DFT results

1. SrCa₂Tl₃ [P4/mmm, #123]: r2SCAN meta-GGA integrated solar absorptance A_sol of an optically flat surface 27 %, plasmonic quality factor −ε1/ε2 at 300 nm 0.40, reflectance at 300 nm 39 %, luminous transmittance in daylight (10 nm film) 51 %
2. Rb2NaGdCl6 [P21/c]: PET-OMat, quasi-harmonic to first order (on a structure that the potential relaxed and DFT didn't) average linear thermal expansion coefficient at 300 K (machine-learning potential) 39.7 ppm/°C, mean Grüneisen constant at 300 K using a machine-learned force field 1.60
3. YSbTe [P4/nmm, #129]: rev-vdW-DF2 crystal density 6.71 g/cc, energy relative to competing phases 11 meV per atom, density of states at the Fermi level 0.25 per eV per atom
4. cubic boron monophosphide, +2.4% (001) biaxial strain: WC hole eff. mass (directional harmonic avg.) 0.264 m₀